Computed values

formula  method  remark  density [g/cm³]
Sn₀.₄Zn₀.₂₉Al₀.₁₈Ga₀.₁₃O₁.₅₅₅ glass  r2SCAN+rVV10  a learned potential made the glass  5.67